First-principles data

Q: What does HSE06 give for a bismuth antisite on the indium site in orthorhombic Ba2BiInS5 in Cmc21, no. 36 (remark: further charges may be stable)?
A: The transition level above valence band (+1/0) is 0.27 eV and the transition level below conduction band (+1/0) is 2.00 eV.

Task: estimate the PET-OMat-S (machine-learned potential) result for RbCu2Zn2As3 in P-4m2.
Answer: elastic constant C44 16.66 GPa, Poisson's ratio (Hill average) 0.312, longitudinal speed of sound in a polycrystal 3.238 km/s, transverse speed of sound in a polycrystal 1.691 km/s and elastic Debye temperature 202.6 K